[r2SCAN] hexagonal GeMnNb in #189, (11-21) surface: ΔE_H* (r2SCAN) = -1.03 eV, ΔE_OH* (r2SCAN) = -1.745 eV, ΔE(H*) − ΔE(OH*) computed with r2SCAN = 0.71 eV
[HSE06 + spin-orbit coupling] orthorhombic SSn in #36: ni(900 K) = 8.5e+15 cm⁻³